{"formula": "SnS with a SnSe content of 50% and sodium doping of 10^17 cm⁻³, for a growth temperature of 625 °C and an anion share of 1", "xc": "r²SCAN", "remark": "in holes, at the solubility limit", "log₁₀(doping limit/cm⁻³)": 20.62}